We ran BEEF-vdW on ZrZn in P4/mmm, no. 123 and found that its unit cell volume is 37.60 Å³ and its number of formula units Z is 1.